Computed values

## CO2 (space group Pbcn), under an applied pressure of 4.5 GPa
HSE06+D3 results
maximum distance from C to its first-shell neighbors: 1.160 angstrom
change in cell volume: -24.01 %